{"compound": "AgPS₃", "space_group": "No. 12", "method": "r2SCAN, on the structure from r2SCAN+D4", "high-frequency dielectric constant calculated with r2SCAN": 6.19}
{"compound": "indium gallium oxide InGaO₃", "space_group": "No. 148", "system": "(0001) face, 9.5 Å thick film", "method": "PBE0@PBE", "calculated bandgap energy [eV]": 3.9, "observed": "bulk InGaO3 (β-Ga2O3 type, C2/m): band gap = 3.3 eV (approximate)"}
{"compound": "ZrNb3Al2C2", "space_group": "P3m1", "system": "wavelength: 450, thickness: 10", "method": "PBEsol, from the optical spectrum", "plasma frequency of the Drude term [eV]": 3.54}
{"compound": "ZnSO₄·H₂O", "space_group": "No. 15", "method": "HSE06", "calculated smallest direct band-gap energy E_g,dir [eV]": 6.63}